Ni9Pt2Sb [P4/mmm] / DFT-r2SCAN / plasma energy: 4.53 eV / RMS Fermi velocity: 2.90 ×10⁵ m/s / ρλ: 9.83 ×10⁻¹⁶ Ω m² / ω_p,min: 4.13 eV / max. plasma freq.: 4.73 eV / ρ_0λ along the best axis: 8.70 ×10⁻¹⁶ Ω m²
TlAgO2 [R-3m] / DFT-r2SCAN / plasma energy: 1.20 eV / RMS Fermi velocity: 2.41 ×10⁵ m/s / ρλ: 133 ×10⁻¹⁶ Ω m² / ω_p,min: 1.19 eV / max. plasma freq.: 1.20 eV / ρ_0λ along the best axis: 127 ×10⁻¹⁶ Ω m²
ScHfSb [No. 139] / DFT-r2SCAN / plasma energy: 3.55 eV / RMS Fermi velocity: 3.42 ×10⁵ m/s / ρλ: 14.6 ×10⁻¹⁶ Ω m² / ω_p,min: 2.85 eV / max. plasma freq.: 3.85 eV / ρ_0λ along the best axis: 12.7 ×10⁻¹⁶ Ω m²
La3P2Se [Immm] / r2SCAN+rVV10 / plasma energy: 3.68 eV / RMS Fermi velocity: 6.96 ×10⁵ m/s / ρλ: 25.6 ×10⁻¹⁶ Ω m² / ω_p,min: 3.45 eV / max. plasma freq.: 3.84 eV / ρ_0λ along the best axis: 23.9 ×10⁻¹⁶ Ω m²
MnFeRu4Ga2 [No. 123] / DFT-r2SCAN / plasma energy: 2.82 eV / RMS Fermi velocity: 2.75 ×10⁵ m/s / ρλ: 18.6 ×10⁻¹⁶ Ω m² / ω_p,min: 2.59 eV / max. plasma freq.: 2.93 eV / ρ_0λ along the best axis: 17.3 ×10⁻¹⁶ Ω m²
Sc2Cu4Zn5 [No. 69] / DFT-r2SCAN / plasma energy: 3.34 eV / RMS Fermi velocity: 4.37 ×10⁵ m/s / ρλ: 20.6 ×10⁻¹⁶ Ω m² / ω_p,min: 3.03 eV / max. plasma freq.: 3.61 eV / ρ_0λ along the best axis: 17.6 ×10⁻¹⁶ Ω m²
YAgZn2 [Fm-3m] / DFT-r2SCAN / plasma energy: 4.89 eV / RMS Fermi velocity: 6.95 ×10⁵ m/s / ρλ: 14.9 ×10⁻¹⁶ Ω m²
Ba2Ag3Ga4Al [No. 115] / DFT-r2SCAN / plasma energy: 4.40 eV / RMS Fermi velocity: 5.96 ×10⁵ m/s / ρλ: 15.9 ×10⁻¹⁶ Ω m² / ω_p,min: 3.17 eV / max. plasma freq.: 4.89 eV / ρ_0λ along the best axis: 12.4 ×10⁻¹⁶ Ω m²
Ni5Zn6 [No. 71] / DFT-r2SCAN / plasma energy: 4.89 eV / RMS Fermi velocity: 4.99 ×10⁵ m/s / ρλ: 11.6 ×10⁻¹⁶ Ω m² / ω_p,min: 4.31 eV / max. plasma freq.: 5.46 eV / ρ_0λ along the best axis: 9.43 ×10⁻¹⁶ Ω m²
Y6BiSb3Se2 [No. 12] / r2SCAN+rVV10 / plasma energy: 3.79 eV / RMS Fermi velocity: 7.24 ×10⁵ m/s / ρλ: 25.4 ×10⁻¹⁶ Ω m² / ω_p,min: 3.69 eV / max. plasma freq.: 3.85 eV / ρ_0λ along the best axis: 24.2 ×10⁻¹⁶ Ω m²
Sr2Ni4Ga3 [No. 64] / DFT-r2SCAN / plasma energy: 3.19 eV / RMS Fermi velocity: 3.62 ×10⁵ m/s / ρλ: 18.7 ×10⁻¹⁶ Ω m² / ω_p,min: 3.04 eV / max. plasma freq.: 3.39 eV / ρ_0λ along the best axis: 16.6 ×10⁻¹⁶ Ω m²
RhPt3Si4 [Pm] / DFT-r2SCAN / plasma energy: 4.28 eV / RMS Fermi velocity: 6.81 ×10⁵ m/s / ρλ: 19.4 ×10⁻¹⁶ Ω m² / ω_p,min: 3.83 eV / max. plasma freq.: 4.89 eV / ρ_0λ along the best axis: 16.0 ×10⁻¹⁶ Ω m²
Na3Cr2US6 [No. 12] / DFT-r2SCAN / plasma energy: 0.38 eV / RMS Fermi velocity: 1.29 ×10⁵ m/s / ρλ: 457 ×10⁻¹⁶ Ω m² / ω_p,min: 0.28 eV / max. plasma freq.: 0.43 eV / ρ_0λ along the best axis: 386 ×10⁻¹⁶ Ω m²
Ba4SrTa3O12 [No. 229] / DFT-r2SCAN / plasma energy: 2.07 eV / RMS Fermi velocity: 2.87 ×10⁵ m/s / ρλ: 35.0 ×10⁻¹⁶ Ω m²
Y3Pt2Sn3 [No. 189] / DFT-r2SCAN / plasma energy: 4.55 eV / RMS Fermi velocity: 6.75 ×10⁵ m/s / ρλ: 16.5 ×10⁻¹⁶ Ω m² / ω_p,min: 3.57 eV / max. plasma freq.: 6.05 eV / ρ_0λ along the best axis: 9.96 ×10⁻¹⁶ Ω m²
Y2CuGa2 [C2/m] / DFT-r2SCAN / plasma energy: 2.83 eV / RMS Fermi velocity: 3.83 ×10⁵ m/s / ρλ: 24.7 ×10⁻¹⁶ Ω m² / ω_p,min: 2.08 eV / max. plasma freq.: 3.60 eV / ρ_0λ along the best axis: 15.8 ×10⁻¹⁶ Ω m²